Calculated properties

## a-Ge–Te–Se (36 at.% Ge, 19 at.% Te and 45 at.% Se)
DFT-r2SCAN results
remark: a learned potential made the glass
static dielectric constant: 13.605

## NaCl-type LuN
DFT-r2SCAN results
energy of formation: -2.07 eV per atom
measured: formation enthalpy = -72.2 kcal/mol, or -1.57 eV/atom (NaCl type)

## O5Sb2 (C2/c)
DFT-r2SCAN results
distance to the next valence band: 0.00 eV

## B2F10HPr (P2_1/m)
DFT-r2SCAN results
hole Frohlich coupling: 18.2
mean longitudinal polar phonon: 50 meV

## Fr2Cd2Te3 (C2/m)
r²SCAN+rVV10 results
energy above hull: 56 meV/atom
density: 5.96 g/cm³
formation energy with spin-orbit coupling: -0.859 eV/atom

## AlCo6Ge (P4/mmm)
DFT-r2SCAN results
unscreened plasma energy of free electrons: 5.96 eV
least unscreened plasma energy over polarisations: 5.74 eV
lowest plasmon: 18.25 eV
plasmonic quality −ε1/ε2 at 633 nm: 0.41
sunlight absorbed by an opaque piece: 38 %
daylight through a 10 nm film: 27 %

## ErPd2Si2 (I4/mmm)
DFT-r2SCAN results
permittivity at 633 nm (ε1): -5.6
permittivity at 633 nm (ε2): 12

## FeMn2Pt9 (P4/mmm)
DFT-r2SCAN results
magnetisation: 0.93 T
spin polarisation at Fermi level: 27 %

## Ca2Na3O6U (C2/m)
r²SCAN+U results
net moment: 0.08 μB per atom

## Cl8CsH2Sb (P-1), Cs monovacancy
r²SCAN+rVV10 with HSE06 band edges results
remark: further charges may be stable
zero phonon line (electron capture at charge 0): 1.78 eV
relaxation energy (electron capture at charge 0): 1.60 eV

## Cd4CrSb16Sn8Zn3 (I-4)
r²SCAN+rVV10 results
bulk modulus: 47 GPa

## Br2CuFK (P2_1/m)
r²SCAN+U+rVV10 results
net moment: 0.00 μB per atom

## ordered MgTe0.5S0.5(101) surface (I-42d), outermost layer a half-occupied layer of Mg, subsurface Te
r²SCAN+rVV10 results
filled surface states above valence top: 0.12 eV
empty surface states below conduction bottom: 0.31 eV
tensile surface stress averaged over directions: 1.1 N/m

## Ca6Sb2AsP (P21/c), As vacancy, in the growth that favours it most
r²SCAN+rVV10 with HSE06 band edges results
formation energy with Fermi level at valence band top (charge +3): -0.04 eV
formation energy with Fermi level at valence band top (charge +2): -0.10 eV
formation energy with Fermi level at valence band top (charge +1): 0.67 eV
formation energy with Fermi level at valence band top (charge 0): 2.12 eV
formation energy with Fermi level at valence band top (charge -1): 4.11 eV

## LiSSeY (R3m)
DFT-r2SCAN results
lowest optical phonon at the zone centre (negative if imaginary): 131.1 cm⁻¹

## PdRh2Ru (R-3m)
DFT-r2SCAN results
unscreened plasma energy of free electrons: 7.71 eV
least unscreened plasma energy over polarisations: 6.17 eV
lowest plasmon: 9.10 eV
plasmonic quality −ε1/ε2 at 633 nm: 1.1
sunlight absorbed by an opaque piece: 18 %
daylight through a 10 nm film: 11 %

## Ta6V7 (R-3m)
DFT-r2SCAN results
elastic constant (C11): 275 GPa
elastic constant (C12): 177 GPa
elastic constant (C13): 168 GPa
elastic constant (C33): 297 GPa
elastic constant (C44): 57.0 GPa
elastic constant (C14): -0.8 GPa

## Ba3GeO(010) with a NaInS2(10-14) overlayer
r²SCAN+rVV10 results
work of separation: 0.664 J/m²
shortest distance across: 2.09 Å
interface dipole: 1.65 eV

## KNaTe (Pnma), N on Te's site, in the growth that favours it most
r²SCAN+rVV10 with HSE06 band edges results
formation energy with Fermi level in mid gap: 2.84 eV

## C6H12CaO14P2 (P-1), electrons
r²SCAN with spin–orbit coupling results
Seebeck coefficient at 900 K (doping 1e+18 per cm³): -731 μV/K
Seebeck coefficient at 900 K (doping 1e+19 per cm³): -533 μV/K
Seebeck coefficient at 900 K (doping 1e+20 per cm³): -334 μV/K
Seebeck coefficient at 900 K (doping 1e+21 per cm³): -129 μV/K

## BiRhTeO6 (P-31c)
DFT-r2SCAN results
nearest neighbours (Te–O): 1.95 Å
nearest neighbours (Rh–O): 2.03 Å
nearest neighbours (Bi–O): 2.37 Å

## Tl2Ag2GeTe4 (Fmm2), neutral Ag vacancy, Ag-rich
r²SCAN+rVV10 results
defect formation energy: 0.12 eV

## Zr2W4Al3C3 (C2/c)
DFT-r2SCAN results
mean Bader charge (Zr): 1.58 e
mean Bader charge (W): -0.11 e
mean Bader charge (Al): 0.81 e
mean Bader charge (C): -1.72 e

## Rb4AgNp3O12 (Im-3m)
DFT-r2SCAN results
net moment: 0.00 μB per atom

## Cu3Au(111) on Nb2O5(110) (B-type pentoxide structure)
r²SCAN+rVV10 results
remark: this method failed a lab check: a work of adhesion's change between two substrates
work of separation: 0.92 J/m²
work of adhesion (at most twice the metal's surface energy): 0.92 J/m²
contact angle: 116 degrees

## MgHgS2 (Cm), (010) surface, 4.1 Å film
DFT-r2SCAN results
surface electron affinity: 3.83 eV

## Al2TaZr (Pnma)
DFT-r2SCAN results
resistivity times mean free path along worst axis: 35.9 ×10⁻¹⁶ Ω m²

## BaFe2(SeO3)4 (P2/c)
r²SCAN+U results
rms displacement along one axis at 298 K (Ba): 0.111 Å
rms displacement along one axis at 298 K (Fe): 0.089 Å
rms displacement along one axis at 298 K (Se): 0.094 Å
rms displacement along one axis at 298 K (O): 0.117 Å

## Ba2InO6U (I4/m)
r²SCAN+U results
electrons per atom (filled shells, U 6d): 1.7
band centre from the valence band top (filled shells, U 6d): -3.76 eV
electrons per atom (filled shells, U 5f): 2.6
band centre from the valence band top (filled shells, U 5f): -1.60 eV
electrons per atom (filled shells, O 2p): 4.9
band centre from the valence band top (filled shells, O 2p): -2.80 eV

## AgAuBr2F3 (P-1)
DFT-r2SCAN results
electrons per atom (filled shells, Ag 4d): 9.4
band centre from the valence band top (filled shells, Ag 4d): -2.68 eV
electrons per atom (filled shells, Au 5d): 8.9
band centre from the valence band top (filled shells, Au 5d): -3.76 eV
electrons per atom (filled shells, Br 4p): 5.2
band centre from the valence band top (filled shells, Br 4p): -2.08 eV

## As2GaLiO7 (C2)
DFT-r2SCAN results
quadrupole coupling size (Ga): 6.59 MHz
highest NQR line (Ga): 3.31 MHz
field gradient Vzz (As): 11.8 ×10²¹ V/m²
field gradient's asymmetry (As): 0.18
quadrupole coupling size (As): 89.1 MHz
highest NQR line (As): 44.8 MHz

## AlGa5Te6 (Cm)
r²SCAN+D3(BJ) results
volume: 30.6 Å³ per atom